Simulation summary

PtS-type PtO by DFT (PBEsol) (remark: without LO-TO splitting) -> highest zone-center phonon 629 cm⁻¹; vs experimental value: highest zone-centre phonon = 657 cm⁻¹ (B1g, highest of Raman-active modes only, Raman scattering)
tantalum tungsten nitride TaWN [P3m1], on the lattice of TaWC by r2SCAN meta-GGA -> density of states within about 0.2 eV of the Fermi level 0.590 states/eV per atom, mean Fermi velocity 6.163 10⁵ m/s, Drude plasma energy (mean over directions) 7.158 eV, Drude plasma energy (in the basal plane) 6.766 eV, Drude plasma energy (along c) 7.884 eV, resistivity times mean free path, ρλ (mean over directions) 6.532 10⁻¹⁶ Ω m²
KIO$_2$F$_2$ [P2$_1$] by r2SCAN, of the electrons alone, at long wavelengths -> birefringence 0.095, refractive index 1.653; vs experimental value: KIO2F2 (Pca21): refractive index = 1.597 (at 1064 nm, greatest principal value)
NaRuAsO$_6$ [C2] by r2SCAN meta-GGA -> magnetic moment 0.00 μB per atom